crystal & symmetry & theory & result \\
\hline
IrCrNb$_2$ & P4/mmm & MACE-MPA-0 (machine-learned potential) & cell volume V (Z = 1) 62.43 Å³ \\
AlGa$_5$La$_{12}$ & Immm & DFT (r2SCAN) & volume of the unit cell (36 atoms) 1146 Å³ \\
Ga$_4$SeS$_3$ & Cm & r²SCAN+rVV10+SOC & unit cell volume 358.5 Å³; number of formula units Z 2; volume per atom 22.41 Å³ \\
Ba4TiRu3O12 & R-3m & MACE-MPA-0 (machine-learned potential) & volume of the conventional unit cell (hexagonal axes, Z = 3) 844.2 Å³ \\
Al$_3$YN$_4$ & Pm & PET-MAD-S 1.6+D3(BJ) (machine-learned potential) & unit cell volume 96.41 Å³; number of atoms in the cell 8 \\
CuFe & P4/mmm & r²SCAN-L & volume of the conventional unit cell (2 atoms) 23.71 Å³; volume per atom 11.85 Å³ \\
Ge$_2$Sn$_3$S$_2$Se$_8$ & P3m1 & r²SCAN+D3(BJ) & volume of the conventional unit cell 362.7 Å³; number of formula units Z 1 \\
NiBaBr$_6$ & R-3m & hybrid DFT (HSE06) & volume of the conventional unit cell (hexagonal axes) 753.6 Å³; number of atoms in the cell 24; volume per atom 31.40 Å³ \\
Ba$_2$TiO$_4$ (barium orthotitanate) & P2$_1$/c & hybrid DFT (HSE06) & conventional cell volume (Z = 4) 498.7 Å³ \\
Te$_2$Se & R3m & rev-vdW-DF2 & conventional cell volume (hexagonal axes, 9 atoms) 275.7 Å³ \\
CoRhNb$_2$ & P4/mmm & DFT-PBEsol & unit cell volume 57.86 Å³; number of formula units Z 1 \\
TiZrAs & I4/mmm & r²SCAN+D3(BJ)-ATM & cell volume V (Z = 4) 210.0 Å³; volume per atom 17.50 Å³ \\
tungsten aluminum boride MAB phase & - & optPBE-vdW & unit cell volume (12 atoms) 141.8 Å³; volume per atom 11.82 Å³ \\
BiBaLi & P4/nmm & DFT (r2SCAN) & volume of the conventional unit cell 196.2 Å³; number of formula units Z 2 \\
PaRbOSe$_2$ & P2$_1$/m & r²SCAN+rVV10 & unit cell volume 293.6 Å³; number of formula units Z 2 \\
Mn$_3$Ti$_3$BP$_2$ & P-62m & DFT (r2SCAN) & unit cell volume (9 atoms) 109.4 Å³ \\
TaYBr$_8$ & P2 & SevenNet-l3i5+D3(BJ) (machine-learned potential) & unit-cell volume 324.7 Å³; number of atoms in the cell 10 \\
Sr$_2$SbBr & I4$_1$/amd & PET-OMAD-S (machine-learned potential) & cell volume (Z = 4) 555.9 Å³ \\
MgCaTeSO$_8$ & P3m1 & vdW-DF3-opt1 & cell volume V (12 atoms) 166.3 Å³ \\
G-phase Al$_{16}$Ni$_7$Ti$_6$ & - & DFT (r2SCAN) & cell volume V 1616 Å³; number of atoms in the cell 116 \\
Re3SnS4Se4 & Pmm2 & PBE+D3(BJ) & unit cell volume (Z = 1) 237.0 Å³; volume per atom 19.75 Å³ \\
BaZrPb2O6 & P4mm & PBEsol0 & volume of the unit cell (10 atoms) 146.3 Å³ \\
Cs2SrZn2Se4 & C2/m & r²SCAN+rVV10 & unit cell volume (18 atoms) 549.9 Å³ \\
BeZn$_3$S$_4$ & I-42m & r²SCAN+rVV10 & cell volume (Z = 2) 287.4 Å³ \\
Ni$_6$GaZr & P4/mmm & DFT-PBEsol & cell volume V 94.46 Å³; number of atoms in the cell 8; volume per atom 11.81 Å³ \\
SnPbZnMgS$_4$ & P2/m & SevenNet-l3i5 (machine-learned potential) & cell volume 171.8 Å³; number of formula units Z 1 \\
ZrCl (zirconium monochloride) & P-3m1 & r²SCAN+D3(BJ) & volume of the unit cell 88.18 Å³; number of atoms in the cell 4 \\
NaCdF3 & R3c & DFT (r2SCAN) & volume of the unit cell (hexagonal axes) 426.0 Å³; number of atoms in the cell 30; volume per atom 14.20 Å³ \\
NiRh2Sb3 & P-6m2 & r²SCAN+rVV10 & unit cell volume (Z = 1) 121.4 Å³; volume per atom 20.24 Å³ \\
AlBaGeH & P3m1 & hybrid DFT (HSE06) & unit cell volume (4 atoms) 85.56 Å³ \\
Ga3PAs2 & I-4m2 & DFT-PBEsol & conventional cell volume 261.6 Å³; number of atoms in the cell 12; volume per atom 21.80 Å³ \\
Bi$_2$TiZn & P3m1 & DFT-PBE & cell volume V 123.1 Å³; number of atoms in the cell 4 \\